orthorhombic Sr₂Si, Al dopant on a Si site (Al_Si) by DD-RSH-CAM → (0/+) defect level above the top of the valence band 0.15 eV, (0/+) defect level below the bottom of the conduction band 0.61 eV, (−/0) defect level above the top of the valence band 0.49 eV, (−/0) defect level below the bottom of the conduction band 0.27 eV
Sr₂BiScO₆ (P2₁/c, #14), Eu dopant on a Sr site (Eu_Sr) by r2SCAN with HSE06 band edges → (0/+) defect level above the top of the valence band 2.66 eV, (0/+) defect level below the bottom of the conduction band 1.05 eV, (2−/0) defect level above the top of the valence band 3.17 eV, (2−/0) defect level below the bottom of the conduction band 0.54 eV, (3−/2−) defect level above the top of the valence band 3.30 eV, (3−/2−) defect level below the bottom of the conduction band 0.41 eV
C6H12O2 (P-1), Cl on O's site, site 2i at 0.37 0.2 0.49 by HSE06 → (0/+) defect level above the top of the valence band 2.88 eV, (0/+) defect level below the bottom of the conduction band 4.25 eV, (−/0) defect level above the top of the valence band 5.62 eV, (−/0) defect level below the bottom of the conduction band 1.50 eV
amorphous Al₂₈.₅₇Mg₁₄.₂₉O₅₇.₁₄, O self-interstitial (Oᵢ), mean over sites by HSE06 (remark: this method failed its lab check; a learned potential made the glass) → (0/+) defect level above the top of the valence band 0.80 eV, (0/+) defect level below the bottom of the conduction band 4.37 eV, (−/0) defect level above the top of the valence band 1.78 eV, (−/0) defect level below the bottom of the conduction band 3.39 eV, (2−/−) defect level above the top of the valence band 1.83 eV, (2−/−) defect level below the bottom of the conduction band 3.35 eV
CsLiHgS₂ (Cmme, #67), Cs-on-Hg antisite defect (Cs_Hg) by HSE06 → (0/+) defect level above the top of the valence band 0.47 eV, (0/+) defect level below the bottom of the conduction band 3.02 eV, (−/0) defect level above the top of the valence band 1.51 eV, (−/0) defect level below the bottom of the conduction band 1.98 eV
ZnAlAsSe (R3m, #160), C dopant on an As site (C_As) by r2SCAN with HSE06 band edges → (−/0) defect level above the top of the valence band 0.08 eV, (−/0) defect level below the bottom of the conduction band 2.34 eV
Mg₂Ti₃O₈ (P6₃mc, #186), Cl dopant on an O site (Cl_O), site 6c at 0.16 0.84 0.27 by r2SCAN with HSE06 band edges (remark: further charges may be stable) → (0/+) defect level above the top of the valence band 3.59 eV, (0/+) defect level below the bottom of the conduction band 0.80 eV
AgInTe2 (I-42d), In on Te's site by r2SCAN+rVV10 with HSE06 band edges → (0/+) defect level above the top of the valence band 0.50 eV, (0/+) defect level below the bottom of the conduction band 0.49 eV, (−/0) defect level above the top of the valence band 0.80 eV, (−/0) defect level below the bottom of the conduction band 0.19 eV
hexagonal InN, Mg dopant on an In site (Mg_In) by r2SCAN with HSE06 band edges → (−/0) defect level above the top of the valence band 0.04 eV, (−/0) defect level below the bottom of the conduction band 0.63 eV; vs measured: InN (P63mc): defect level above the valence band 61 meV (for Mg, acceptor, approximate, low temperature, partially carrier-compensated layers, photoluminescence), defect level above the valence band 60 meV (for Mg, acceptor, approximate, photoluminescence)
CuAu-I GaAlAs₂, As-site vacancy (V_As) by r2SCAN with HSE06 band edges (remark: further charges may be stable) → (+/3+) defect level above the top of the valence band 0.10 eV, (+/3+) defect level below the bottom of the conduction band 1.74 eV, (0/+) defect level above the top of the valence band 1.00 eV, (0/+) defect level below the bottom of the conduction band 0.84 eV, (−/0) defect level above the top of the valence band 1.14 eV, (−/0) defect level below the bottom of the conduction band 0.70 eV
Li₈N₂Se (I4₁md, #109), F dopant on a Se site (F_Se) by HSE06 → (0/+) defect level above the top of the valence band 1.75 eV, (0/+) defect level below the bottom of the conduction band 1.25 eV, (−/0) defect level above the top of the valence band 2.52 eV, (−/0) defect level below the bottom of the conduction band 0.48 eV
TaRuSb (F-43m), Sb vacancy by DD-RSH-CAM → (3−/2−) defect level above the top of the valence band 1.04 eV
ZnAl₂GeN₄ (I4̄2m, #121), Ge-on-Al antisite defect (Ge_Al) by r2SCAN with HSE06 band edges → (0/+) defect level above the top of the valence band 4.18 eV, (0/+) defect level below the bottom of the conduction band 0.05 eV
HP2-SiS2 (P21/c), Al on Si's site, site 4e at 0.37 0.13 0.0 by r2SCAN with HSE06 band edges (remark: further charges may be stable) → (−/0) defect level above the top of the valence band 1.11 eV, (−/0) defect level below the bottom of the conduction band 2.75 eV
HfZrO₄ (Pc, #7), La dopant on a Hf site complexed with a W dopant on a Hf site (La_Hf–W_Hf), an ordered alloy by r2SCAN → (+/2+) defect level above the top of the valence band -0.11 eV, (0/+) defect level above the top of the valence band 2.63 eV, (−/0) defect level above the top of the valence band 3.02 eV, (2−/−) defect level above the top of the valence band 4.05 eV
Bi₁₄O₁₆(SeO₄)₅ (C2, #5), Pb dopant on a Bi site (Pb_Bi), site 4c at 0.24 0 0.82 by r2SCAN with HSE06 band edges (remark: further charges may be stable) → (2+/3+) defect level above the top of the valence band 0.66 eV, (2+/3+) defect level below the bottom of the conduction band 3.20 eV, (−/2+) defect level above the top of the valence band 1.01 eV, (−/2+) defect level below the bottom of the conduction band 2.85 eV